Within r2SCAN with HSE06 band edges, P on the Si site in BaSc2Si3O10 (space group P2_1/m, No. 11) (4f (0.3, 0.55, 0.71), growth limit minimizing the defect's ΔH_f) (remark: further charges may be stable) is found to have a formation energy for E_F in the middle of the band gap of 0.05 eV.